Simulation summary

Sr3O2F (Cmcm) was studied in r2SCAN, where its Re(ε) at 633 nm equals 1.4 and its ε″(633 nm) equals 0.44.
Within r2SCAN with HSE06 band edges, an As antisite on the B site in B2AsP (P-4m2) is found to have a trap level Et − Ev (+2/+1) of 0.85 eV, a trap depth Ec − Et (+2/+1) of 0.96 eV, a trap level Et − Ev (+1/0) of 1.38 eV and a trap depth Ec − Et (+1/0) of 0.43 eV.
Within r2SCAN, Li2HfV6N9 (P6_3/mcm) (remark: the magnetic order is undecided) is found to have a maximum on-site magnetic moment of 0.16 μB, a magnetization of 0.00 T, an absolute spin polarisation at the Fermi level of 0.00 % and an energy gain of the FM state over the most stable alternative spin configuration of -2 meV per magnetic atom.
Ba4Sr2Ir3Ta3O18 (P-3m1) was studied in r2SCAN, where its ρ equals 8.98 g cm⁻³, its E_hull (compound itself excluded from the hull) equals 24 meV per atom and its atomization energy per atom equals 6.27 eV atom⁻¹.
ordered Sc2AgIn0.5Ga0.5 (R-3m) was studied in r2SCAN, where its spectral reflectance R(λ) at 450 nm equals 43 %, its spectral reflectance R(λ) at 550 nm equals 45 %, its spectral reflectance R(λ) at 633 nm equals 48 % and its spectral reflectance R(λ) at 650 nm equals 48 %.
Sc2Zn2Ga (C2/m) was studied in r2SCAN, where its average Sc Bader charge equals 1.50 e, its average Zn Bader charge equals -1.02 e and its average Ga Bader charge equals -0.96 e.
The (010) surface of CaMoO3 (Pnma) (ending in CaO over O) was studied in r2SCAN, where its WF equals 1.79 eV.
A (001) film of Rb (about 11 Å thick, with In for the outermost Rb) was studied in PBEsol, where its WF equals 2.20 eV.
Within r2SCAN+rVV10, RbTlZrTe3 (P21/m) is found to have an energy above the ground-state hull of 0.0 meV per atom, an atomization energy per atom of 3.75 eV atom⁻¹, a ρ of 6.03 g cm⁻³ and a formation energy per atom including spin-orbit coupling of -0.946 eV atom⁻¹.
Within r2SCAN+rVV10, RuBi4I2 (I4/m) (at 600 K) is found to have a lattice thermal conductivity κL of 0.47 W/m-K, an isotopically pure κph of 0.48 W/m-K, a lattice thermal conductivity at a crystallite size of 100 nm of 0.42 W/m-K, a phonon thermal diffusivity Dph of 0.40 mm²/s, a heat capacity at constant volume (Cv) of 1.20 MJ/(m³ K) and a Cv-weighted anharmonic phonon linewidth as % of frequency of 6.7.
ThCr2Si2-type BaRh2As2 was studied in WC, where its electronic density of states near the Fermi level (within about 0.2 eV) equals 0.709 states/eV per atom.
KNiCl3 (P63cm) was studied in r2SCAN+U, where its spontaneous polarisation equals 1.4 μC/cm², its upper limit of the energy barrier to polarisation reversal equals 0.3 meV per atom, its upper limit on the depth of the polar energy well equals 0.3 meV per atom and its energy of the nonpolar reference structure relative to the polar phase equals 0.3 meV per atom.